Simulation summary

1. rubidium strontium magnesium bromide (RbSrMgBr5) in C2/c, monoclinic: r2SCAN+rVV10 formation energy -2.00 eV per atom
2. ordered Sn0.25Ge0.75Se in Pmmm, orthorhombic: PBEsol formation energy -0.27 eV per atom